Calculated properties

According to r2SCAN+rVV10 with HSE06 band edges, Pnnm FeAs2(101) on Fd-3m CoCr2O4(100) has a VBM of FeAs2 relative to CoCr2O4 of 0.99 eV and a CBM of FeAs2 relative to CoCr2O4 of -1.54 eV.
According to r2SCAN, C2Ca2Mn2N (C2/m) has a shear elastic modulus of 58.4 GPa, a tensile modulus of 148 GPa, a Poisson coefficient of 0.27, a mass per unit volume of 4.17 g/cm^3, a hydrostatic bulk modulus of 106 GPa and an AU of 0.99.